DFT results

crystal, symmetry, system, theory, result
2H-tungsten disulfide, P6_3/mmc, "W-on-S antisite defect (W(S)), Δμ at the growth limit of lowest defect ΔHf", r2SCAN+rVV10 with HSE06 band edges, formation energy (EF = Eg/2) 4.98 eV
RuPt2Sn4, R-3m, -, r2SCAN meta-GGA, distance between the nearest platinum and tin atoms 2.66 Å; distance between the nearest ruthenium and tin atoms 2.73 Å